First-principles data

Compound; Symmetry; Functional; Unit cell volume (8 atoms) [Å³]
Ni4Co2FeMn; Pmm2; PBEsol; 85.40